DFT results

With DFT-r2SCAN, we obtain for calcium palladium antimonide (Ca₅Pd₂Sb) (space group I4/mcm) a wavelength (dip in reflectance) of 470 nm and a reflectance (dip in reflectance) of 36 %. With DFT-r2SCAN, we obtain for the Mn-Ni-Zn compound MnNi₄Zn₃ (space group R3̄m) a mean Bader basin volume (Mn) of 10.7 Å³, a mean Bader basin volume (Ni) of 12.4 Å³ and a mean Bader basin volume (Zn) of 11.3 Å³. Calculations on Mg₃Hf₂Ta₂O₂N₆H₂ (space group R3̄m) with DFT-PBEsol yield a computed least direct gap of 1.37 eV. Calculations on a S-on-O substitution (site 2 of 4) in scandium zinc oxide (Sc₂ZnO₄) (space group R3m) (1 in 16) with DFT-r2SCAN yield a lattice constant a of 6.275 Å, a lattice constant c of 15.17 Å, a mean distance from the doped site to its 4 nearest neighbours of 2.378 Å and a change in volume per atom of 3.960 %.